Crystal	Space group	Theory	Result
Ir3Ni4	C2/m	PET-OMat-S (machine-learned potential)	unit cell volume (Z = 2) 174.1 Å³
Li2CdSiS4	Pmn21	r²SCAN	unit cell volume 330.6 Å³; number of formula units Z 2
YPdCd	P-62m	PET-MAD-S 1.6 (machine-learned potential)	unit cell volume (Z = 3) 194.6 Å³
spinel zinc ferrite	-	PBE	unit cell volume 612.6 Å³; number of atoms in the cell 56
LiPt2Ga	P4/mmm, #123	r²SCAN	unit cell volume (4 atoms) 54.72 Å³
SrInSnH	P3m1	HSE06	unit cell volume (Z = 1) 99.00 Å³
LuGa2	Imma, #74	PBEsol	unit cell volume (Z = 4) 222.6 Å³
CdZnSn2As4	I-4, #82	HSE06+D3	unit cell volume 411.8 Å³; number of formula units Z 2; volume per atom 25.74 Å³
CaCN2	R-3m	r²SCAN	unit cell volume (hexagonal axes, 12 atoms) 173.8 Å³; volume per atom 14.48 Å³
LaRuIrB2	I-4m2, #119	PBEsol	unit cell volume 153.4 Å³; number of formula units Z 2
TaMoSe4	P-6m2	PBE+D3(BJ)	unit cell volume 123.3 Å³; number of atoms in the cell 6; volume per atom 20.54 Å³
cubic lead zirconate	Pm-3m, #221	PBE	unit cell volume 73.27 Å³; number of formula units Z 1
Mg8Ag2In	Imm2	r²SCAN	unit cell volume 464.2 Å³; number of atoms in the cell 22
CoTeI	P21/m	vdW-DF2	unit cell volume (6 atoms) 170.9 Å³; volume per atom 28.48 Å³
ordered Ge2ZnO2Br1.5Cl0.5	P1, #1	r2SCAN+rVV10	unit cell volume (14 atoms) 257.7 Å³
Mo3Au2Si6	I4/mmm, #139	r²SCAN	unit cell volume (22 atoms) 314.6 Å³; volume per atom 14.30 Å³